First-principles data

cubic LiNbFePb [F-43m]
functional: HSE
volume of the unit cell (Z = 4): 233.8 Å³

orthorhombic V5InC2 [Immm]
functional: PET-OMat-S (machine-learned potential)
volume of the unit cell (Z = 2): 196.9 Å³

monoclinic SnSi5Ge6 [Pm]
functional: PET-MAD-S 1.6 (machine-learned potential)
volume of the unit cell: 270.0 Å³
number of formula units Z: 1

orthorhombic Ti5Ta [Cmmm]
functional: GGA-PBEsol
volume of the unit cell: 199.9 Å³
number of atoms in the cell: 12

BiSiS3 [Pc]
functional: r2SCAN+rVV10
volume of the unit cell: 463.6 Å³
number of formula units Z: 4
volume per atom: 23.18 Å³

hexagonal Zr2CoAs2 [P6_3/mmc]
functional: HSE
volume of the unit cell (10 atoms): 172.8 Å³

h-W2N3
functional: r²SCAN
volume of the unit cell (10 atoms): 115.3 Å³

monoclinic Tl2NiTiO6 [C2/m]
functional: r2SCAN+U
volume of the unit cell: 231.4 Å³
number of formula units Z: 2

tetragonal NbRuN [P4/nmm]
functional: r²SCAN
volume of the unit cell: 71.87 Å³
number of formula units Z: 2

tetragonal Mg2Pt6B [P4/mmm]
functional: r²SCAN
volume of the unit cell: 133.2 Å³
number of formula units Z: 1
volume per atom: 14.80 Å³

Cs2CoTlH6 [Fm-3m]
functional: r²SCAN
volume of the unit cell (40 atoms): 638.0 Å³
volume per atom: 15.95 Å³

cubic LiBi3O5 [I23]
functional: GGA-PBEsol
volume of the unit cell (Z = 8): 1060 Å³

Sb2S3 [C2]
functional: r²SCAN
volume of the unit cell: 319.2 Å³
number of formula units Z: 2

trigonal NbSi7C8 [P3m1]
functional: PET-OMAD-S (machine-learned potential)
volume of the unit cell: 172.8 Å³
number of formula units Z: 1

monoclinic InHCl2 [P2_1/m]
functional: BEEF-vdW
volume of the unit cell (8 atoms): 245.9 Å³
volume per atom: 30.73 Å³

gamma-InSe [R3m]
functional: r2SCAN+D3(BJ)
volume of the unit cell (hexagonal axes): 354.9 Å³
number of formula units Z: 6

hexagonal ZrNbMoN3 [P6_322]
functional: HISS
volume of the unit cell (12 atoms): 128.9 Å³

antipovite (Cu5O2(PO4)2)
functional: r2SCAN+U+rVV10
volume of the unit cell: 183.4 Å³
number of formula units Z: 1
volume per atom: 10.79 Å³

trigonal PtSiCSn [P3m1]
functional: vdW-DF2
volume of the unit cell (Z = 2): 149.0 Å³

tetragonal CaNi4Zn2 [P4_2/mnm]
functional: r²SCAN
volume of the unit cell (14 atoms): 194.3 Å³

1T-RhTe2
functional: r2SCAN+rVV10
volume of the unit cell: 72.34 Å³
number of formula units Z: 1
volume per atom: 24.11 Å³

Bi3SbAsO4Cl [P1]
functional: MACE-MPA-0 (machine-learned potential)
volume of the unit cell (10 atoms): 195.8 Å³
volume per atom: 19.58 Å³

monoclinic Ga4AlBAs4Sb2 [Cm]
functional: r²SCAN
volume of the unit cell: 550.5 Å³
number of atoms in the cell: 24

tetragonal Ir2Ni4Al2C [P4/mmm]
functional: r²SCAN
volume of the unit cell: 105.3 Å³
number of atoms in the cell: 9
volume per atom: 11.70 Å³